Calculated properties

Within DFT-r2SCAN, Ga₃Ni₄Si (R3) is found to have a magnetic moment per formula unit of 0.00 μB. Within DFT-r2SCAN, CaPbO3 (Pnma) is found to have a magnetic moment per formula unit of 0.00 μB. TeSe2 (C2) was studied in r2SCAN+D3, where its total spin moment per formula unit equals 0.00 μB. AcZrN2 (R-3m) was studied in DFT-r2SCAN, where its net moment equals 0.00 μB/formula unit. Within r2SCAN+rVV10, HfRb₈S₄ (F4̄3m) is found to have a magnetic moment per formula unit of 0.00 μB. Within DFT-r2SCAN, B₂BeMn₅ (I4/mcm) is found to have a net moment per formula unit of 9.2 μB. CuZn(OH)3Cl (P21/m) was studied in r2SCAN+rVV10, where its magnetic moment equals 0.00 μB per formula unit. LaRu (Pnma) was studied in DFT-r2SCAN, where its magnetic moment equals 0.00 μB/formula unit. Mn5RhIr4Pd (I4mm) was studied in DFT-r2SCAN, where its net magnetic moment equals 0.00 μB/formula unit. Within r2SCAN+U, CaNi3O4 (Pm-3n) is found to have a net moment of 0.00 μB/formula unit. Within r2SCAN+U, β-plutonium(III) oxide is found to have a magnetic moment of 0.00 μB per formula unit. FeMnTi₂ (P4/mmm) was studied in DFT (LDA), where its magnetic moment equals 0.51 μB per formula unit. Co₃Rh₂ (Fmmm) was studied in DFT-r2SCAN (remark: another spin order may be lower), where its total magnetic moment per formula unit equals 7.31 μB. Within DFT-r2SCAN, AlCo₂Ti (P4/mmm) (remark: another spin order may be lower) is found to have a total spin moment per formula unit of 1.01 μB. InMoO₆ (C2/m) was studied in r2SCAN+rVV10 (remark: the magnetic order is undecided), where its net moment equals 0.50 μB/formula unit. K₂Sc₉Te₁₀ (P3̄m1) was studied in r2SCAN+rVV10, where its net magnetic moment equals 0.00 μB per formula unit.